Task: estimate the DD-RSH-CAM result for Pt on the Mg site (Pt_{Mg}) in double perovskite PtMgLa2O6.
Answer: transition level above valence band (+2/+1) 2.37 eV, transition level below conduction band (+2/+1) 2.67 eV, transition level above valence band (+1/0) 2.69 eV, transition level below conduction band (+1/0) 2.35 eV, transition level above valence band (0/-2) 3.60 eV and transition level below conduction band (0/-2) 1.44 eV

Q: What does hybrid DFT (HSE06) give for a Nb atom occupying a Te lattice site (Nb_{Te}) in TeO3 (R-3c, rhombohedral)?
A: The transition level above valence band (+3/+2) is 0.88 eV, the transition level below conduction band (+3/+2) is 2.05 eV, the transition level above valence band (0/-1) is 1.08 eV and the transition level below conduction band (0/-1) is 1.85 eV.

Task: estimate the DD-RSH-CAM result for a vacancy on the Se sublattice (V_{Se}) in ZrInCuSe3 (Cmcm, orthorhombic) (8f site at (0, 0.37, 0.05)) (remark: further charges may be stable).
Answer: transition level above valence band (+2/0) 0.56 eV and transition level below conduction band (+2/0) 0.15 eV

Task: estimate the hybrid DFT (HSE06) result for interstitial O in MgCdO2 (R-3m).
Answer: transition level above valence band (+1/0) 0.30 eV and transition level below conduction band (+1/0) 2.63 eV

Q: What does r²SCAN with HSE06 band edges give for a vacancy on the O sublattice (V_{O}) in Ba2BO3Br (P-3m1, trigonal) (remark: further charges may be stable)?
A: The transition level above valence band (+2/+1) is 2.62 eV, the transition level below conduction band (+2/+1) is 2.26 eV, the transition level above valence band (+1/0) is 3.27 eV and the transition level below conduction band (+1/0) is 1.61 eV.

Task: estimate the r²SCAN+rVV10 with HSE06 band edges result for interstitial H in BaCaTe4 (P4/nbm) (remark: further charges may be stable).
Answer: transition level above valence band (+1/-1) 0.13 eV and transition level below conduction band (+1/-1) 0.72 eV

Q: What does r²SCAN with HSE06 band edges give for S on the In site (S_{In}) in InAuS (P21/c, monoclinic)?
A: The transition level above valence band (+1/0) is 0.70 eV, the transition level below conduction band (+1/0) is 0.69 eV, the transition level above valence band (0/-1) is 0.76 eV and the transition level below conduction band (0/-1) is 0.62 eV.

Task: estimate the hybrid DFT (HSE06) result for a pair made of a C atom occupying a Si lattice site and a vacancy on the Si sublattice (C_{Si}–V_{Si}) in zinc blende Si0.5Ge0.5 (ordered alloy structure) (remark: C_Si–v_Si(-2) can rearrange into a lower defect; C_Si–v_Si(-3) can rearrange into a lower defect; C_Si–v_Si can rearrange into a lower defect; at or just beyond a band edge in HSE06).
Answer: transition level above valence band (-2/-3) 1.11 eV and transition level below conduction band (-2/-3) -0.02 eV

Task: estimate the r²SCAN with HSE06 band edges result for a vacancy on the O sublattice (V_{O}) in CaTa2O21P6 (C2/m, monoclinic) (4i Wyckoff site with reduced coordinates (0.28, 0, 0.46)) (remark: further charges may be stable).
Answer: transition level above valence band (+2/+1) 3.59 eV and transition level below conduction band (+2/+1) 1.23 eV

Q: What does hybrid DFT (HSE06) give for C on P's site in BeGeP2 (I-42d)?
A: The transition level above valence band (0/-1) is 0.06 eV and the transition level below conduction band (0/-1) is 1.56 eV.

Task: estimate the hybrid DFT (HSE06) result for Sr on Ag's site in K2AgSb (Cmcm) (remark: further charges may be stable).
Answer: transition level above valence band (+1/0) 1.37 eV and transition level below conduction band (+1/0) 0.33 eV

Q: What does DD-RSH-CAM give for O on P's site in CuP10 (P-1) (site 2i at 0.25 0.91 0.55)?
A: The transition level above valence band (+1/-1) is 1.38 eV and the transition level below conduction band (+1/-1) is 0.35 eV.

Q: What does hybrid DFT (HSE06) give for O vacancy in β-Sr2SiO4 (P21/c) (site 4e at 0.15 0.68 0.64) (remark: further charges may be stable)?
A: The transition level above valence band (+2/0) is 3.54 eV and the transition level below conduction band (+2/0) is 2.80 eV.

Task: estimate the hybrid DFT (HSE06) result for an O atom occupying a N lattice site (O_{N}) in wurtzite-derived Mg2PN3 (site multiplicity 8, Wyckoff letter b, coordinates 0.14, 0.2, 0.55).
Answer: transition level above valence band (+1/-1) 3.44 eV and transition level below conduction band (+1/-1) 1.62 eV

Q: What does DFT (r2SCAN) give for a pair made of an O atom occupying a N lattice site and a vacancy on the N sublattice (O_{N}–V_{N}) in beta-Si3N4 (remark: O_N–v_N(-2) has rearranged away from the named sites; the host may rearrange around O_N–v_N(-3))?
A: The transition level above valence band (-2/-3) is 4.43 eV.

Task: estimate the DD-RSH-CAM result for Sr on the Hf site (Sr_{Hf}) in Sr7HfB6O18 (R-3, rhombohedral) (remark: further charges may be stable).
Answer: transition level above valence band (-1/-2) 2.69 eV and transition level below conduction band (-1/-2) 5.60 eV

Q: What does r²SCAN with HSE06 band edges give for a S atom occupying an O lattice site (S_{O}) in aragonite CaCO3 (direct coordinates 0.1 0.25 0.58, Wyckoff symbol 4c) (remark: further charges may be stable)?
A: The transition level above valence band (+2/+1) is 0.99 eV, the transition level below conduction band (+2/+1) is 5.22 eV, the transition level above valence band (+1/0) is 1.11 eV and the transition level below conduction band (+1/0) is 5.11 eV.

Task: estimate the hybrid DFT (HSE06) result for an Er atom occupying a Cu lattice site in Cu2BeSnSe4 (#82) (site 2a at 0 0 0) (remark: further charges may be stable; 4f levels left out).
Answer: transition level above valence band (+2/0) 0.83 eV and transition level below conduction band (+2/0) 0.37 eV

Task: estimate the hybrid DFT (HSE06) result for a vanadium atom occupying a Te site in non-crystalline TeO2 (mean of the individual site values) (remark: this method failed its lab check; a learned potential made the glass; the carrier often lies away from the defect).
Answer: transition level above valence band (-1/-2) 3.00 eV, transition level below conduction band (-1/-2) 0.93 eV, transition level above valence band (0/-2) 2.67 eV and transition level below conduction band (0/-2) 1.25 eV

Task: estimate the DFT (r2SCAN) result for W on Al's site in amorphous MgAl2O4 (mean over sites) (remark: the same calculation in HSE06 failed its lab check; a learned potential made the glass).
Answer: transition level above valence band (+3/+2) 1.16 eV, transition level above valence band (+2/+1) 2.16 eV, transition level above valence band (+1/0) 3.00 eV and transition level above valence band (0/-1) 3.85 eV

Task: estimate the DD-RSH-CAM result for a vacancy on the P sublattice (V_{P}) in Ga2MgBa2P4 (C2/m, monoclinic) (4i Wyckoff site with reduced coordinates (0.48, 0, 0.23)).
Answer: transition level above valence band (+3/+1) 0.36 eV and transition level below conduction band (+3/+1) 0.61 eV

Task: estimate the DD-RSH-CAM result for a W atom occupying a Nb lattice site (W_{Nb}) in tetragonal NbYO4.
Answer: transition level above valence band (+1/0) 4.45 eV and transition level below conduction band (+1/0) 2.18 eV

Q: What does hybrid DFT (HSE06) give for a Sb atom occupying a Ge lattice site (Sb_{Ge}) in ZrCaGeO5 (P-1, triclinic)?
A: The transition level above valence band (+1/-1) is 3.45 eV and the transition level below conduction band (+1/-1) is 2.22 eV.

Q: What does r²SCAN with HSE06 band edges give for Cl on O's site in tetragonal BaO2 (I4/mmm)?
A: The transition level above valence band (+1/0) is 1.71 eV, the transition level below conduction band (+1/0) is 2.11 eV, the transition level above valence band (0/-1) is 1.91 eV and the transition level below conduction band (0/-1) is 1.91 eV.